DFT results

| compound | space group | system | functional | remark | result | experiment |
|---|---|---|---|---|---|---|
| Nb-Ru-Au compound Nb2RuAu | P4/mmm | - | r2SCAN meta-GGA | - | mean Bader atomic volume of niobium 14.1 Å³; mean Bader atomic volume of ruthenium 17.5 Å³; mean Bader atomic volume of gold 20.8 Å³ | - |
| Li3RuO4 | P2/c | - | r2SCAN shifted to the HSE06 gap | - | refractive index at 589 nm in a direction 9° from the a axis 2.36; index of refraction along b at a wavelength of 589 nm 2.49; n (λ = 589 nm, E nearly ⊥ ab) 2.56 | - |
| GaAlGeSiAs2 | P3m1 | - | r2SCAN+rVV10 | - | D_calc 4.34 g/cc; signed distance to the hull of all other phases (positive above) 34 meV/atom; atomization energy per atom 3.94 eV per atom | - |
| rhombohedral SbI3 | R-3 | - | optB88-vdW | - | ΔE_f -0.34 eV per atom | formation enthalpy = -100.4 kJ/mol, or -0.2601 eV/atom (hexagonal, 298 K) |
| PbSe | P63mc | - | r2SCAN+rVV10 | - | calculated E_g^dir 0.70 eV; calculated E_gap with SO coupling 0.00 eV | PbSe (Fm-3m): band gap = 0.28 eV (direct); PbSe (rocksalt, Fm-3m): smallest direct gap = 0.29 eV (300 K, direct) |
| Cr-Ir-Pd compound CrIrPd2 | P4/mmm | - | r2SCAN + spin-orbit coupling | - | orbital moment of Cr for c-axis magnetisation 0.061 μB | - |
| Ta2NbWB4 (tantalum niobium tungsten boride) | Amm2 | - | r2SCAN meta-GGA | - | imaginary part of the dielectric constant due to interband transitions at 3 eV 14; imaginary part of the dielectric constant due to interband transitions at 5 eV 13 | - |
| LiRh2Ge (lithium rhodium germanide) | Fm-3m | - | r2SCAN meta-GGA | - | 11 component of the elastic stiffness tensor in Voigt notation 326 GPa; 12 component of the elastic stiffness tensor in Voigt notation 119 GPa; 44 component of the elastic stiffness tensor in Voigt notation 99.2 GPa | - |
| K3EuGe3O8(OH)2 | Pnma | - | r2SCAN meta-GGA | - | shortest O–H distance 1.00 Å; shortest Ge–O distance 1.71 Å; shortest Eu–O distance 2.25 Å; shortest K–O distance 2.70 Å | - |
| C12H11NO3S2 | P2_1 | - | r2SCAN+rVV10 | - | effective electron mass along a* 37 m0 | - |
| Ba-Zr-Ir compound BaZrIr | P4/nmm | (100) surface plane, d_slab = 7.0 Å | vdW-DF3-opt1 | - | workfunction 3.03 eV | - |
| Al(SeO4)F | C2/c | - | r2SCAN meta-GGA | - | compression modulus 80 GPa | - |
| K2HOCl | P2_1/m | - | HSE06+BSE | - | binding energy E_bind of the lowest momentum-direct exciton 1.305 eV; lowest bright exciton energy 4.189 eV; n_BSE(589 nm) 1.679 | - |
| Cu2ZnSnTe2Se2 | C2 | holes | r2SCAN + spin-orbit coupling | The undoped crystal's own electrons and holes change the coefficient by 10 μV/K or more up to 10¹⁹ per cm³ at 300 K, up to 10²⁰ at 600 K and up to 10²⁰ at 900 K, and the second set's often at heavier doping and lower temperature too. Those values, of which some even have their sign reversed, hang on the gap, and on giving electrons and holes the same relaxation time. r2SCAN usually makes a gap too narrow. HSE06 gives these bands a gap of 0.50 eV | maximum power factor per unit relaxation time (PF/τ) at 300 K 8.6 ×10¹⁰ W/(m K² s); maximum power factor per unit relaxation time (PF/τ) at 600 K 30 ×10¹⁰ W/(m K² s); maximum power factor per unit relaxation time (PF/τ) at 900 K 54 ×10¹⁰ W/(m K² s) | - |
| Ba-Sr-Ca compound BaSr8Ca4 | I4/m | - | r2SCAN meta-GGA | - | net spin moment 0.00 Bohr magnetons per atom | - |
| Co-Cu-Al compound Co2CuAl3 | P4/mmm | nickel incorporated on the copper sublattice, 1-in-4 replacement | r2SCAN meta-GGA | - | lattice parameter a 2.816 Å; length of lattice vector c 8.850 Å; mean dopant–neighbour distance over the 14 closest atoms 2.672 Å; relative variation of the volume per atom -0.750 % | - |